First-principles data

crystal, symmetry, theory, "calculated excess of the least direct gap over the band gap, by the optimally tuned hybrid [eV]"
BiGaF8, "C2/m, no. 12", "an optimally tuned hybrid (PBE-based, with a spin-orbit correction)", 0.08
K3BrCl2, "P-3m1, no. 164", "an optimally tuned hybrid (PBE-based, with a spin-orbit correction)", 0.00
bismuth sulphide, "C2/m, no. 12", "an optimally tuned hybrid (PBE-based, with a spin-orbit correction)", 0.05
GaSeCl, "P-3m1, no. 164", "an optimally tuned hybrid (PBE-based, with a spin-orbit correction)", 0.00